1. MnNiSn (F-43m): DFT-r2SCAN cell volume (Z = 4) 205.1 Å³, volume per atom 17.09 Å³
2. Sc2TaNbO8 (I-4): SevenNet-0 (machine-learned potential) unit-cell volume (24 atoms) 272.0 Å³